Calculations on a Bi-on-Si substitution (BiSi) in GeSi$_2$O$_6$ (space group C2, No. 5) (1 of 8 replaced) with PBEsol yield a total spin moment m$_s$ of the cell of 1 μ_B and a largest local magnetic moment (spin contribution) of 0.278 μ_B.